First-principles data

| Formula | Symmetry | Method | Result | observed |
|---|---|---|---|---|
| MgCl2·H2O | Pnma, No. 62 | r²SCAN+rVV10 shifted to the HSE06 gap | refractive index at 589 nm (along a) 1.66; refractive index at 589 nm (along b) 1.64; refractive index at 589 nm (along c) 1.65 | - |
| Cs2CeSnS4 | P2/m, No. 10 | r²SCAN+rVV10 shifted to the HSE06 gap | refractive index at 589 nm (along a) 1.80; refractive index at 589 nm (along b) 2.46; refractive index at 589 nm (perpendicular to the ab plane) 2.46 | - |
| YbBiGeO5 | Pbca, No. 61 | r²SCAN shifted to the HSE06 gap | refractive index at 589 nm (along a) 1.92; refractive index at 589 nm (along b) 1.91; refractive index at 589 nm (along c) 1.91 | - |
| indium monotelluride (InTe) | P-6m2, No. 187 | r²SCAN+rVV10 shifted to the HSE06 gap | refractive index at 589 nm (across c) 3.45; refractive index at 589 nm (along c) 3.53 | - |
| CsTl2ZnF5 | I4/mcm, No. 140 | r²SCAN shifted to the HSE06 gap | refractive index at 589 nm (across c) 1.80; refractive index at 589 nm (along c) 1.77 | - |
| CaV4O4(PO4)4 | P-1, No. 2 | r²SCAN+U shifted to the HSE06 gap | refractive index at 589 nm (at 26° from b) 0.67; refractive index at 589 nm (at 52° from c) 2.24; refractive index at 589 nm (at 30° from a) 2.43 | - |
| Li4Y3VO8 | C2 | r²SCAN+U shifted to the HSE06 gap | refractive index at 589 nm (at 21° from c) 1.87; refractive index at 589 nm (along b) 1.87; refractive index at 589 nm (at 19° from a) 1.89 | - |
| C12H17NO3 | P-1 | r²SCAN+rVV10 shifted to the HSE06 gap | refractive index at 589 nm (at 42° from b) 1.58; refractive index at 589 nm (at 35° from a) 1.63; refractive index at 589 nm (at 35° from c) 1.70 | - |
| KMnRuO6 | P312, No. 149 | r²SCAN shifted to the HSE06 gap | refractive index at 589 nm (across c) 4.25; refractive index at 589 nm (along c) 2.47 | - |
| Tl2AgCuCl4 | I-42m, No. 121 | r²SCAN+rVV10 shifted to the HSE06 gap | refractive index at 589 nm (across c) 2.16; refractive index at 589 nm (along c) 2.31 | - |
| Ra2MnPaO6 | I4/mmm, No. 139 | r²SCAN+U shifted to the HSE06 gap | refractive index at 589 nm (across c) 2.18; refractive index at 589 nm (along c) 2.06 | - |
| Cs3Au3As2 | R-3m | r²SCAN+rVV10 shifted to the HSE06 gap | refractive index at 589 nm (across c) 3.35; refractive index at 589 nm (along c) 3.14 | - |
| Ca2PtO4 | Imma, No. 74 | r²SCAN shifted to the HSE06 gap | refractive index at 589 nm (along a) 2.26; refractive index at 589 nm (along b) 2.03; refractive index at 589 nm (along c) 2.15 | - |
| dicalcium silicate (Ca2SiO4) | P21/c, No. 14 | r²SCAN shifted to the HSE06 gap | refractive index at 589 nm (at 56° from c) 1.68; refractive index at 589 nm (along b) 1.69; refractive index at 589 nm (at 27° from a) 1.69 | refractive index = 1.715 (β (larnite), at 589 nm) |
| KSrLaBr6 | P-31c, No. 163 | r²SCAN+rVV10 shifted to the HSE06 gap | refractive index at 589 nm (across c) 1.73; refractive index at 589 nm (along c) 1.71 | - |
| K2Li2P2O7 | C2/c, No. 15 | r²SCAN shifted to the HSE06 gap | refractive index at 589 nm (at 34° from c) 1.54; refractive index at 589 nm (at 13° from a) 1.56; refractive index at 589 nm (along b) 1.56 | - |